Computed values

Formula, Symmetry, Case, Theory, Remark, Result
Nb3WIr4, No. 47, "neutral Nb vacancy defect, lattice site 1a (0 0 0), μ_Nb at the Nb-rich limit", r2SCAN, -, unrelaxed formation energy 3.47 eV; change of net moment 0.0 μB
Cr3Ge, No. 223, "neutral Ge vacancy defect, under germanium-rich conditions", r2SCAN, ends as Cr on Ge's site beside a vacancy of Cr, unrelaxed formation energy 3.11 eV; change of net moment 0.2 μB
LaCoGe2, Cmcm, "neutral Co vacancy, Co-rich", r2SCAN, -, unrelaxed formation energy 0.62 eV; change of net moment 0.6 μB
hexagonal GeSb4Te7, -, "neutral Te vacancy defect, Wyckoff position 2c at (0, 0, 0.22), Te-rich limit", r2SCAN+rVV10, -, unrelaxed formation energy 1.77 eV; change of net moment 0.0 μB
V5Ge3B, No. 193, "neutral Ge vacancy defect, under germanium-rich conditions", r2SCAN, ends as V on Ge's site beside a vacancy of V, unrelaxed formation energy 3.26 eV; change of net moment 1.6 μB
La2ScMgO, No. 123, "neutral O vacancy defect, under oxygen-rich conditions", r2SCAN, -, unrelaxed formation energy 7.19 eV; change of net moment 0.0 μB
ordered GaSb0.25As0.75, No. 215, "neutral Ga vacancy defect, under gallium-rich conditions", r2SCAN+rVV10, -, unrelaxed formation energy 3.47 eV
CaFeIrSi2, No. 119, "neutral Si vacancy defect, under silicon-rich conditions", r2SCAN, -, unrelaxed formation energy 3.18 eV; change of net moment 0.5 μB
RbReO4, I41/a, "neutral Re vacancy, Re-rich", r2SCAN, -, unrelaxed formation energy 18.32 eV
Sn2(BF4)F3, No. 62, "neutral F vacancy defect, 8d site (0.16, 0.5, 0.86), F-rich conditions", r2SCAN+rVV10, -, unrelaxed formation energy 5.37 eV; change of net moment 1 μB
La3MgBi5, No. 193, "neutral Bi vacancy defect, Wyckoff 4d, x = 1/3, y = 2/3, z = 0, bismuth-rich growth", r2SCAN+rVV10, -, unrelaxed formation energy 1.23 eV
rock-salt YN, -, "neutral N vacancy defect, under nitrogen-rich conditions", r2SCAN, -, unrelaxed formation energy 3.95 eV
Pd7Se2, No. 14, "neutral Se vacancy defect, under selenium-rich conditions", r2SCAN, -, unrelaxed formation energy 2.37 eV; change of net moment 0.0 μB
Zr2Ga3, No. 43, "neutral Ga vacancy defect, 16b site (0.07, 0.12, 0.51), under Ga-rich conditions", r2SCAN, -, unrelaxed formation energy 2.37 eV; change of net moment 0.0 μB
NdMg2Pd9, P4/mmm, "neutral Pd vacancy, site 1c at 0.5 0.5 0, Pd-rich", r2SCAN, -, unrelaxed formation energy 1.16 eV; change of net moment without 4f moments 0.0 μB
Fe6GaSi, No. 123, "neutral Si vacancy defect, under silicon-rich conditions", r2SCAN, ends as Fe on Si's site beside a vacancy of Fe, unrelaxed formation energy 3.03 eV